First-principles data

HSE06 hybrid DFT predicts that MoPt [Pmma] (+1% uniaxial strain along [001], other dimensions held) has a lowest zone-center optical phonon frequency (negative if imaginary) of 96.82 1/cm.

SevenNet-0 (machine-learned potential) predicts that chalcopyrite InAgS2 ([100] axis strained uniaxially by +1%) has a lowest zone-center optical phonon frequency (negative if imaginary) of 32.77 1/cm.

DFT (PBEsol) predicts that cubic BeTe [F-43m] ([110] axis strained uniaxially by -0.75%) has a lowest zone-center optical phonon frequency (negative if imaginary) of 473.8 1/cm, an average lattice thermal conductivity at 300 K of 85.46 W/m·K and a mean κ_lat of the monoisotopic crystal at T = 300 K of 171.6 W/m·K.

HSE06 hybrid DFT gives MnCo [Pmma] (+0.5% biaxial strain in the (001) plane) a lowest zone-center optical phonon frequency (negative if imaginary) of 160.0 1/cm.

DFT (PBEsol) gives Ga5P2As3 [Imm2] a lowest zone-center optical phonon frequency (negative if imaginary) of 65.81 1/cm.

DFT (PBEsol) gives PtCoSi [F-43m] a lowest zone-center optical phonon frequency (negative if imaginary) of 232.8 1/cm, a λe-ph of 0.145 and a 300 K electron mean free path of 21.87 nm.

Stillinger-Weber (force field) predicts that CdHgSeTe [Pm] (-0.8% uniaxial strain along [001]) has a lowest zone-center optical phonon frequency (negative if imaginary) of 46.74 1/cm.

DFT (PBEsol) predicts that Lu3TaO7 [C2221] (on the lattice of La3TaO7) has a lowest zone-center optical phonon frequency (negative if imaginary) of -84.88 1/cm, an ε∞ (isotropic average) of 4.517 and an orientationally averaged refractive index in the long-wavelength limit of 2.125.

r2SCAN meta-GGA gives rhombohedral CuRb5SbAs [R3m] a lowest zone-center optical phonon frequency (negative if imaginary) of 36.94 1/cm.

r2SCAN meta-GGA gives Sc2Co [I4/mcm] a lowest zone-center optical phonon frequency (negative if imaginary) of 102.9 1/cm.

r2SCAN meta-GGA predicts that trigonal MgCaO2 [P3121] has a lowest zone-center optical phonon frequency (negative if imaginary) of 47.08 1/cm, an ε∞ (isotropic average) of 3.099, an orientationally averaged refractive index in the long-wavelength limit of 1.760 and a ne − no of 0.007.

r2SCAN meta-GGA predicts that tetragonal TaKAs2 [I-42d] (-0.8% (001) biaxial strain) has a lowest zone-center optical phonon frequency (negative if imaginary) of 22.40 1/cm.

r2SCAN meta-GGA predicts that In2SSe2 [Imm2] has a lowest zone-center optical phonon frequency (negative if imaginary) of 55.61 1/cm.

PET-OMat-S+D3(BJ) (machine-learned potential) gives triclinic AlCuCOCl4 [P-1] ([100] axis strained uniaxially by +0.5%) a lowest zone-center optical phonon frequency (negative if imaginary) of 35.14 1/cm.

DFT (PBEsol) gives trigonal AlGaIn2P4 [P3m1] (P = 2 GPa) a lowest zone-center optical phonon frequency (negative if imaginary) of 44.24 1/cm.

DFT (PBEsol) predicts that tetragonal BSi2As [I-42d] (+0.75% (001) biaxial strain) has a lowest zone-center optical phonon frequency (negative if imaginary) of 143.4 1/cm.